* a-Ta-Ge-Te-O (cation ratio Ta:Ge:Te = 71:5:24): r2SCAN+rVV10 (remark: a learned potential made the glass; this method failed its lab check; its conductivities tend to be low) vibrational thermal conductivity at 100 K in the Allen–Feldman model 0.324 W/m·K, vibrational thermal conductivity at 150 K in the Allen–Feldman model 0.432 W/m·K, vibrational thermal conductivity at 200 K in the Allen–Feldman model 0.510 W/m·K, vibrational thermal conductivity at 250 K in the Allen–Feldman model 0.567 W/m·K, vibrational thermal conductivity at 400 K in the Allen–Feldman model 0.666 W/m·K, vibrational thermal conductivity at 500 K in the Allen–Feldman model 0.699 W/m·K
* NdAsO4 (No. 88): DFT-r2SCAN neodymium 5d occupation number per atom 1.1, centroid of the occupied Nd 5d PDOS (E_VBM = 0) -2.87 eV, arsenic 4s occupation number per atom 0.6, centroid of the occupied As 4s PDOS (E_VBM = 0) -8.02 eV, arsenic 4p occupation number per atom 1.2, centroid of the occupied As 4p PDOS (E_VBM = 0) -4.52 eV